r²SCAN gives Ba2Mg16Zn (No. 160) a plasma frequency ω_p of 3.09 eV, an rms Fermi velocity ⟨v_F²⟩^(1/2) of 4.20 ×10⁵ m/s, an electrical resistivity times electron MFP of 23.5 ×10⁻¹⁶ Ω m², a plasma frequency along the direction where it is lowest of 2.90 eV, a maximum plasma frequency of 3.44 eV and a product of resistivity and electron mean free path along the most favourable axis of 19.3 ×10⁻¹⁶ Ω m². r²SCAN gives Y2Ru2Zn2C (No. 12) a plasma frequency ω_p of 3.63 eV, an rms Fermi velocity ⟨v_F²⟩^(1/2) of 4.18 ×10⁵ m/s, an electrical resistivity times electron MFP of 16.1 ×10⁻¹⁶ Ω m², a plasma frequency along the direction where it is lowest of 2.75 eV, a maximum plasma frequency of 4.51 eV and a product of resistivity and electron mean free path along the most favourable axis of 10.6 ×10⁻¹⁶ Ω m². r²SCAN+rVV10 gives InNb3Te3 (No. 11) a plasma frequency ω_p of 1.40 eV, an rms Fermi velocity ⟨v_F²⟩^(1/2) of 2.27 ×10⁵ m/s, an electrical resistivity times electron MFP of 63.3 ×10⁻¹⁶ Ω m², a plasma frequency along the direction where it is lowest of 0.94 eV, a maximum plasma frequency of 1.87 eV and a product of resistivity and electron mean free path along the most favourable axis of 38.2 ×10⁻¹⁶ Ω m². r²SCAN+rVV10 predicts that SrAgVTe3 (P21/m) has a plasma frequency ω_p of 1.11 eV, an rms Fermi velocity ⟨v_F²⟩^(1/2) of 1.50 ×10⁵ m/s, an electrical resistivity times electron MFP of 65.1 ×10⁻¹⁶ Ω m², a plasma frequency along the direction where it is lowest of 0.81 eV, a maximum plasma frequency of 1.34 eV and a product of resistivity and electron mean free path along the most favourable axis of 46.7 ×10⁻¹⁶ Ω m². r²SCAN predicts that MAX-phase niobium gallium carbide has a plasma frequency ω_p of 4.52 eV, an rms Fermi velocity ⟨v_F²⟩^(1/2) of 5.07 ×10⁵ m/s, an electrical resistivity times electron MFP of 13.4 ×10⁻¹⁶ Ω m², a plasma frequency along the direction where it is lowest of 2.83 eV, a maximum plasma frequency of 5.17 eV and a product of resistivity and electron mean free path along the most favourable axis of 10.8 ×10⁻¹⁶ Ω m². r²SCAN predicts that LaYRhPd (No. 38) has a plasma frequency ω_p of 3.99 eV, an rms Fermi velocity ⟨v_F²⟩^(1/2) of 4.82 ×10⁵ m/s, an electrical resistivity times electron MFP of 15.6 ×10⁻¹⁶ Ω m², a plasma frequency along the direction where it is lowest of 3.34 eV, a maximum plasma frequency of 4.44 eV and a product of resistivity and electron mean free path along the most favourable axis of 13.5 ×10⁻¹⁶ Ω m². r²SCAN predicts that YTa2Al4 (I4/mmm) has a plasma frequency ω_p of 3.92 eV, an rms Fermi velocity ⟨v_F²⟩^(1/2) of 5.35 ×10⁵ m/s, an electrical resistivity times electron MFP of 17.8 ×10⁻¹⁶ Ω m², a plasma frequency along the direction where it is lowest of 3.70 eV, a maximum plasma frequency of 4.31 eV and a product of resistivity and electron mean free path along the most favourable axis of 15.1 ×10⁻¹⁶ Ω m². r²SCAN predicts that ScHfPdAu (F-43m) has a plasma frequency ω_p of 5.54 eV, an rms Fermi velocity ⟨v_F²⟩^(1/2) of 5.40 ×10⁵ m/s and an electrical resistivity times electron MFP of 9.01 ×10⁻¹⁶ Ω m². r²SCAN gives Ta6W5Cr (Immm) a plasma frequency ω_p of 4.71 eV, an rms Fermi velocity ⟨v_F²⟩^(1/2) of 5.00 ×10⁵ m/s, an electrical resistivity times electron MFP of 12.0 ×10⁻¹⁶ Ω m², a plasma frequency along the direction where it is lowest of 4.37 eV, a maximum plasma frequency of 5.03 eV and a product of resistivity and electron mean free path along the most favourable axis of 10.8 ×10⁻¹⁶ Ω m². r²SCAN predicts that Sm4Pd10In21 (C2/m) has a plasma frequency ω_p of 3.43 eV, an rms Fermi velocity ⟨v_F²⟩^(1/2) of 5.51 ×10⁵ m/s, an electrical resistivity times electron MFP of 24.8 ×10⁻¹⁶ Ω m², a plasma frequency along the direction where it is lowest of 1.95 eV, a maximum plasma frequency of 5.10 eV and a product of resistivity and electron mean free path along the most favourable axis of 11.8 ×10⁻¹⁶ Ω m². r²SCAN gives Y3Ni7Cu2 (No. 166) a plasma frequency ω_p of 2.66 eV, an rms Fermi velocity ⟨v_F²⟩^(1/2) of 2.43 ×10⁵ m/s, an electrical resistivity times electron MFP of 18.0 ×10⁻¹⁶ Ω m², a plasma frequency along the direction where it is lowest of 2.61 eV, a maximum plasma frequency of 2.74 eV and a product of resistivity and electron mean free path along the most favourable axis of 16.8 ×10⁻¹⁶ Ω m². r²SCAN gives Zr2InN (Cmcm) a plasma frequency ω_p of 3.58 eV, an rms Fermi velocity ⟨v_F²⟩^(1/2) of 3.92 ×10⁵ m/s, an electrical resistivity times electron MFP of 16.7 ×10⁻¹⁶ Ω m², a plasma frequency along the direction where it is lowest of 3.06 eV, a maximum plasma frequency of 4.06 eV and a product of resistivity and electron mean free path along the most favourable axis of 12.6 ×10⁻¹⁶ Ω m². r²SCAN+rVV10 gives Sr4PtAsO (I4mm) a plasma frequency ω_p of 2.21 eV, an rms Fermi velocity ⟨v_F²⟩^(1/2) of 3.88 ×10⁵ m/s, an electrical resistivity times electron MFP of 40.4 ×10⁻¹⁶ Ω m², a plasma frequency along the direction where it is lowest of 0.45 eV, a maximum plasma frequency of 2.69 eV and a product of resistivity and electron mean free path along the most favourable axis of 27.3 ×10⁻¹⁶ Ω m². r²SCAN predicts that ordered Sr0.5Ca0.5CdPb (No. 156) has a plasma frequency ω_p of 1.19 eV, an rms Fermi velocity ⟨v_F²⟩^(1/2) of 4.09 ×10⁵ m/s, an electrical resistivity times electron MFP of 153 ×10⁻¹⁶ Ω m², a plasma frequency along the direction where it is lowest of 0.87 eV, a maximum plasma frequency of 1.32 eV and a product of resistivity and electron mean free path along the most favourable axis of 128 ×10⁻¹⁶ Ω m². r²SCAN gives Ba3Pd4Zn2In2 (No. 164) a plasma frequency ω_p of 3.68 eV, an rms Fermi velocity ⟨v_F²⟩^(1/2) of 6.23 ×10⁵ m/s, an electrical resistivity times electron MFP of 24.2 ×10⁻¹⁶ Ω m², a plasma frequency along the direction where it is lowest of 2.94 eV, a maximum plasma frequency of 4.00 eV and a product of resistivity and electron mean free path along the most favourable axis of 19.9 ×10⁻¹⁶ Ω m². r²SCAN predicts that ZrFeCo2 (No. 166) has a plasma frequency ω_p of 2.66 eV, an rms Fermi velocity ⟨v_F²⟩^(1/2) of 1.89 ×10⁵ m/s, an electrical resistivity times electron MFP of 15.9 ×10⁻¹⁶ Ω m², a plasma frequency along the direction where it is lowest of 2.56 eV, a maximum plasma frequency of 2.84 eV and a product of resistivity and electron mean free path along the most favourable axis of 13.8 ×10⁻¹⁶ Ω m². r²SCAN gives Ni9GeAs2 (No. 123) a plasma frequency ω_p of 3.13 eV, an rms Fermi velocity ⟨v_F²⟩^(1/2) of 2.43 ×10⁵ m/s, an electrical resistivity times electron MFP of 13.4 ×10⁻¹⁶ Ω m², a plasma frequency along the direction where it is lowest of 2.63 eV, a maximum plasma frequency of 3.35 eV and a product of resistivity and electron mean free path along the most favourable axis of 11.4 ×10⁻¹⁶ Ω m². r²SCAN gives U2Co2In (No. 127) a plasma frequency ω_p of 3.06 eV, an rms Fermi velocity ⟨v_F²⟩^(1/2) of 2.41 ×10⁵ m/s, an electrical resistivity times electron MFP of 15.0 ×10⁻¹⁶ Ω m², a plasma frequency along the direction where it is lowest of 2.94 eV, a maximum plasma frequency of 3.28 eV and a product of resistivity and electron mean free path along the most favourable axis of 12.7 ×10⁻¹⁶ Ω m². r²SCAN gives thiospinel CuIr2S4 a plasma frequency ω_p of 2.28 eV, an rms Fermi velocity ⟨v_F²⟩^(1/2) of 2.52 ×10⁵ m/s and an electrical resistivity times electron MFP of 24.7 ×10⁻¹⁶ Ω m². r²SCAN gives Ca2RuPt3Ge4 (No. 115) a plasma frequency ω_p of 4.08 eV, an rms Fermi velocity ⟨v_F²⟩^(1/2) of 5.46 ×10⁵ m/s, an electrical resistivity times electron MFP of 17.4 ×10⁻¹⁶ Ω m², a plasma frequency along the direction where it is lowest of 2.85 eV, a maximum plasma frequency of 4.57 eV and a product of resistivity and electron mean free path along the most favourable axis of 13.8 ×10⁻¹⁶ Ω m². r²SCAN predicts that Mo4Cr5 (No. 139) has a plasma frequency ω_p of 3.82 eV, an rms Fermi velocity ⟨v_F²⟩^(1/2) of 5.37 ×10⁵ m/s, an electrical resistivity times electron MFP of 18.8 ×10⁻¹⁶ Ω m², a plasma frequency along the direction where it is lowest of 3.55 eV, a maximum plasma frequency of 4.30 eV and a product of resistivity and electron mean free path along the most favourable axis of 15.4 ×10⁻¹⁶ Ω m². r²SCAN predicts that Fe2Pt2Cu3 (C2/m) has a plasma frequency ω_p of 5.35 eV, an rms Fermi velocity ⟨v_F²⟩^(1/2) of 5.62 ×10⁵ m/s, an electrical resistivity times electron MFP of 11.7 ×10⁻¹⁶ Ω m², a plasma frequency along the direction where it is lowest of 5.24 eV, a maximum plasma frequency of 5.42 eV and a product of resistivity and electron mean free path along the most favourable axis of 11.0 ×10⁻¹⁶ Ω m². r²SCAN predicts that Mg6IrIn2 (No. 71) has a plasma frequency ω_p of 4.90 eV, an rms Fermi velocity ⟨v_F²⟩^(1/2) of 7.29 ×10⁵ m/s, an electrical resistivity times electron MFP of 15.4 ×10⁻¹⁶ Ω m², a plasma frequency along the direction where it is lowest of 4.40 eV, a maximum plasma frequency of 5.14 eV and a product of resistivity and electron mean free path along the most favourable axis of 13.7 ×10⁻¹⁶ Ω m². r²SCAN predicts that La2Pd4AlSn3 (No. 115) has a plasma frequency ω_p of 4.23 eV, an rms Fermi velocity ⟨v_F²⟩^(1/2) of 4.96 ×10⁵ m/s, an electrical resistivity times electron MFP of 14.9 ×10⁻¹⁶ Ω m², a plasma frequency along the direction where it is lowest of 3.27 eV, a maximum plasma frequency of 4.64 eV and a product of resistivity and electron mean free path along the most favourable axis of 12.4 ×10⁻¹⁶ Ω m².